Calculated properties

| compound | symmetry | case | method | result |
|---|---|---|---|---|
| SnVO4 | Cmmm | temperature: 300 | Boltzmann equation in PET-OMat, on a structure that the potential relaxed and DFT didn't | average phonon linewidth-to-frequency ratio at 300 K from the Boltzmann transport equation with a machine-learned interatomic potential 1.57 %; relative coherence contribution to the lattice thermal conductivity at 300 K (BTE, machine-learned potential) 1.67 %; four-phonon scattering rate normalized to the total rate for heat-carrying phonons at 300 K (BTE with MLP force constants) 4.3 %; phonon mean free path at 50% cumulative lattice thermal conductivity at 300 K (BTE, machine-learning potential) 46.0 nm |
| rhombohedral Cu3Au5S4 | No. 148 | temperature: 300 | Boltzmann equation in PET-MAD, on a structure that the potential relaxed and DFT didn't | average phonon linewidth-to-frequency ratio at 300 K from the Boltzmann transport equation with a machine-learned interatomic potential 32.70 % |
| tetragonal Cu2HgTiTe4 | No. 111 | temperature: 300 | Boltzmann equation in PET-MAD, on a structure that the potential relaxed and DFT didn't | average phonon linewidth-to-frequency ratio at 300 K from the Boltzmann transport equation with a machine-learned interatomic potential 35.89 % |